Simulation summary

monoclinic TiHfS6 (Pm), positive charge carriers (holes) / HSE06 + SOC / S (600 K, doping 1e+18 cm⁻³): 644 μV/K / S (600 K, doping 1e+19 cm⁻³): 447 μV/K / S (600 K, doping 1e+20 cm⁻³): 256 μV/K / S (600 K, doping 1e+21 cm⁻³): 108 μV/K